compound  symmetry  theory  remark  net moment [μB/atom]
Cu3Au-type ZnPt$_{3}$  -  PBEsol  -  0.00
Ba5CaC12O12N12  R32  r2SCAN+rVV10  -  0.00
lanthanum tin sulfide (La$_{2}$SnS$_{5}$)  Pbam, no. 55  r2SCAN  -  0.00
FeO$_{2}$H  R3m, no. 160  r2SCAN  -  0.00
barium zinc hydride (BaZnH$_{4}$)  F$\bar{4}$3m, no. 216  r2SCAN  -  0.00
barium osmium nitride (Ba$_{3}$OsN$_{3}$)  P6$_{3}$/m, no. 176  r2SCAN  -  0.00
calcium tin telluride (CaSn$_{6}$Te$_{2}$)  P$\bar{3}$m1, no. 164  PBEsol  -  0.00
Pd2SnGe  P21/m  r2SCAN  -  0.00
calcium gallium oxide (Ca$_{2}$Ga$_{2}$O$_{5}$)  Ima2, no. 46  r2SCAN  -  0.00
cesium thulium sulfide (CsTmS$_{2}$)  P6$_{3}$/mmc, no. 194  r2SCAN+rVV10  4f moments left out  0.00
Ca$_{2}$KIO$_{6}$  P$\bar{3}$1m, no. 162  PBE  -  0.00
K$_{2}$CaC$_{2}$O$_{6}$  P$\bar{3}$m1, no. 164  r2SCAN  -  0.00
Pb$_{2}$SiO$_{4}$  C2, no. 5  r2SCAN  -  0.00
FeVO$_{5}$P  P$\bar{1}$, no. 2  r2SCAN+U  the magnetic order is undecided  0.50
intermetallic GdMgCo$_{4}$  F$\bar{4}$3m, no. 216  r2SCAN  -  0.27
niobium gallium germanide (NbGaGe)  Fdd2, no. 43  r2SCAN  -  0.00